| Crystal | Symmetry | System | Functional | Result |
|---|---|---|---|---|
| K2SnS4 | C2/m | 119Sn Mössbauer spectrum | r2SCAN+rVV10 | isomer shift (IS) at the Sn site relative to CaSnO₃ or SnO₂ 1.38 mm/s; ΔEQ(Sn) 1.41 mm/s; Vzz(Sn) -16.6 ×10²¹ V/m²; ηQ(Sn) 0.35 |
| AgAu₄Sn | C2/m | 119Sn Mössbauer spectroscopy | r2SCAN | isomer shift (IS) at the Sn site relative to CaSnO₃ or SnO₂ 2.21 mm/s; ΔEQ(Sn) 0.29 mm/s; Vzz(Sn) -3.28 ×10²¹ V/m²; ηQ(Sn) 0.57 |
| LiGa2SnBr5 | Cmc21 | 119Sn Mössbauer spectrum | r2SCAN+rVV10 | isomer shift (IS) at the Sn site relative to CaSnO₃ or SnO₂ 3.95 mm/s; ΔEQ(Sn) 0.42 mm/s; Vzz(Sn) -4.95 ×10²¹ V/m²; ηQ(Sn) 0.39 |
| ZrSnSe₂ | R3̄m | 119Sn Mössbauer spectroscopy | r2SCAN+rVV10 | isomer shift (IS) at the Sn site relative to CaSnO₃ or SnO₂ 3.19 mm/s; ΔEQ(Sn) -1.15 mm/s; Vzz(Sn) 13.9 ×10²¹ V/m²; ηQ(Sn) 0.00 |
| LiSrSnN | I4mm | 119Sn Mössbauer spectroscopy | r2SCAN | isomer shift (IS) at the Sn site relative to CaSnO₃ or SnO₂ 2.10 mm/s; ΔEQ(Sn) 1.33 mm/s; Vzz(Sn) -16.1 ×10²¹ V/m²; ηQ(Sn) 0.00 |
| stannite-type Cu₂HgSnS₄ | - | 119Sn Mössbauer spectroscopy | r2SCAN | isomer shift (IS) at the Sn site relative to CaSnO₃ or SnO₂ 1.66 mm/s; ΔEQ(Sn) 0.20 mm/s; Vzz(Sn) -2.47 ×10²¹ V/m²; ηQ(Sn) 0.00 |
| Ca₅Sn₂ | Ibam | 119Sn Mössbauer spectroscopy | r2SCAN | isomer shift (IS) at the Sn site relative to CaSnO₃ or SnO₂ 1.79 mm/s; ΔEQ(Sn) 0.31 mm/s |
| FePd₉Sn₂ | P4/mmm | 119Sn Mössbauer spectroscopy | r2SCAN | isomer shift (IS) at the Sn site relative to CaSnO₃ or SnO₂ 1.66 mm/s; ΔEQ(Sn) 0.02 mm/s; Vzz(Sn) -0.192 ×10²¹ V/m²; ηQ(Sn) 0.00 |
| CaMgSnAs₂ | Cmc2₁ | 119Sn Mössbauer spectroscopy | r2SCAN+rVV10 | isomer shift (IS) at the Sn site relative to CaSnO₃ or SnO₂ 2.73 mm/s; ΔEQ(Sn) 1.26 mm/s; Vzz(Sn) -15.1 ×10²¹ V/m²; ηQ(Sn) 0.20 |
| CuAlSnS4 | Imma | 119Sn Mössbauer spectrum | r2SCAN | isomer shift (IS) at the Sn site relative to CaSnO₃ or SnO₂ 1.23 mm/s; ΔEQ(Sn) 0.21 mm/s; Vzz(Sn) -2.46 ×10²¹ V/m²; ηQ(Sn) 0.40 |
| Ti₈Sn₂Bi | C2/m | 119Sn Mössbauer spectroscopy | r2SCAN | isomer shift (IS) at the Sn site relative to CaSnO₃ or SnO₂ 1.64 mm/s; ΔEQ(Sn) -0.63 mm/s; Vzz(Sn) 7.40 ×10²¹ V/m²; ηQ(Sn) 0.36 |
| MnSn₂(BO₃)₂ | C2/m | 119Sn Mössbauer spectroscopy | r2SCAN+rVV10 | isomer shift (IS) at the Sn site relative to CaSnO₃ or SnO₂ 3.11 mm/s; ΔEQ(Sn) 2.19 mm/s; Vzz(Sn) -26.3 ×10²¹ V/m²; ηQ(Sn) 0.19 |
| RbNpSnTe₃ | P2₁/m | 119Sn Mössbauer spectroscopy | r2SCAN+rVV10 | isomer shift (IS) at the Sn site relative to CaSnO₃ or SnO₂ 2.87 mm/s; ΔEQ(Sn) 0.76 mm/s; Vzz(Sn) -8.89 ×10²¹ V/m²; ηQ(Sn) 0.42 |
| Sc₄SnCSb | Cmcm | 119Sn Mössbauer spectroscopy | r2SCAN | isomer shift (IS) at the Sn site relative to CaSnO₃ or SnO₂ 1.75 mm/s; ΔEQ(Sn) 0.39 mm/s; Vzz(Sn) -4.67 ×10²¹ V/m²; ηQ(Sn) 0.02 |
| La2MgSnO6 | P21/c | 119Sn Mössbauer spectrum | r2SCAN | isomer shift (IS) at the Sn site relative to CaSnO₃ or SnO₂ 0.13 mm/s; ΔEQ(Sn) 0.14 mm/s; Vzz(Sn) -1.46 ×10²¹ V/m²; ηQ(Sn) 0.87 |
| Sn | P6/mmm | 119Sn Mössbauer spectrum | r2SCAN | isomer shift (IS) at the Sn site relative to CaSnO₃ or SnO₂ 2.56 mm/s; ΔEQ(Sn) 0.69 mm/s; Vzz(Sn) -8.27 ×10²¹ V/m²; ηQ(Sn) 0.00 |